DFT results

| formula | symmetry | theory | remark | total magnetic moment [μB per formula unit] |
|---|---|---|---|---|
| Mo3N4 | Pnnm | r²SCAN | - | 0.00 |
| WN2O7 | P21, #4 | r2SCAN+rVV10 | - | 0.00 |
| gadolinium orthotantalate | P2/c, #13 | PBEsol+SOC | other calculations of this phase find no net moment | 6.95 |
| LiLuOF2 | Pca21 | r²SCAN | - | 0.00 |
| SnF2 | P-421m | r²SCAN | - | 0.00 |
| CaNi2AlO6 | C2 | r2SCAN+rVV10 | the magnetic order is undecided | 1.0 |
| TiSn4O10 | P-1 | r²SCAN | - | 0.00 |
| Pd2CoFeAs2 | P-4m2, #115 | AM05 | other calculations of this phase find no net moment | 0.75 |